HSE06 hybrid DFT predicts that tetragonal RhNiLaAs$_{2}$ [P4/nmm, no. 129] has a largest absolute integrated magnetization in any Rh atomic sphere of 0.30 μB.